Calculated properties

r²SCAN predicts that the Si_Ga–O_As pair in AsGa has a metastable (2+/+) CTL above the VBM of 0.58 eV and a metastable (+/0) CTL above the VBM of 0.14 eV.
r2SCAN+rVV10 gives CuPd2Te6 [P-31m] a calculated band gap Eg of 0.00 eV.
r²SCAN predicts that FeGa3Zr2 [P6_3/mmc] has a principal EFG component Vzz at the Zr site of -0.48 ×10²¹ V/m², an asymmetry parameter of the electric field gradient at Zr of 0.06, a magnitude of CQ(Zr) of 2.03 MHz, a highest Zr NQR frequency of 0.607 MHz, a principal EFG component Vzz at the Fe site of 2.44 ×10²¹ V/m² and an asymmetry parameter of the electric field gradient at Fe of 0.92.
r2SCAN+rVV10 gives Br2Cl4ORu2 [C2/m] a density of 4.36 g cm⁻³, a signed distance to the hull of all other phases (positive above) of 24 meV per atom and a crystal binding energy relative to isolated atoms of 3.44 eV per atom.